First-principles data

crystal & symmetry & case & functional & remark & result \\
\hline
hexagonal NiLaGe & P$\bar{6}$m2 & - & DFT-r2SCAN & - & theoretical density 7.03 g/cc; formation energy ΔE$_{cp}$ relative to the most competing phases 21 meV/atom; cohesive energy 4.90 eV atom⁻¹; electronic DOS g(E$_F$) 0.87 per eV per atom \\
orthorhombic HgCuSbSe$_3$ & Cmc2$_1$ & - & DFT-r2SCAN & - & total magnetic moment per atom 0.00 μB per atom \\
rhombohedral CsSbF$_6$ & R$\bar{3}$ & - & r2SCAN+rVV10 & - & total magnetic moment per atom 0.00 μB per atom \\
monoclinic TaLuO$_4$ & Pc & - & DFT-PBEsol & doubtful & effective mass of electrons 1.44 m₀ \\
tetragonal Pd$_2$Sr$_3$O$_7$ & I4/mmm & - & DFT-r2SCAN & - & formation enthalpy -1.80 eV atom⁻¹ \\
HfSiC2 & P-4m2 & -2% biaxial strain in the (001) plane & DFT-r2SCAN & - & length of lattice vector a 3.234 Å; unit-cell parameter c 4.874 Å; theoretical density 7.511 g/cc; mean nearest-neighbour (NN) spacing 1.979 Å; d$_{min}$(Si–first shell) 1.928 Å; longest Si–X distance (X = first-shell neighbor) 1.928 Å \\
monoclinic SiSe$_2$O$_6$ & P2$_1$/c & - & DFT-PBE & - & theoretical density 3.81 g/cc; formation energy ΔE$_{cp}$ relative to the most competing phases 38 meV/atom; cohesive energy 4.52 eV atom⁻¹ \\
orthorhombic LiB$_6$C & Amm2 & gap: G0W0, wavelength: 1550, thickness: 500 & r2SCAN with independent particles and G0W0's gap & - & difference in optical absorption threshold between polarizations 1.27 eV; α(1550 nm) 0.00 per μm; maximum theoretical power conversion efficiency (PCE) of a solar absorber layer 500 nm thick 1.4 %; ε$_∞$ (IPA) 6.61 \\